First-principles data

WRh3 (P6_3/mmc, #194) | r²SCAN | phonon entropy at 50 K 7.6 J/(mol K) | phonon entropy at 100 K 36.4 J/(mol K) | phonon entropy at 200 K 88.8 J/(mol K) | phonon entropy at 298 K 125.2 J/(mol K) | phonon entropy at 600 K 192.8 J/(mol K) | phonon entropy at 1000 K 243.2 J/(mol K)